r2SCAN meta-GGA gives Ag3Cu3P2S8 (space group No. 1) a unit cell volume (16 atoms) of 307.0 Å³ and a volume per atom of 19.19 Å³.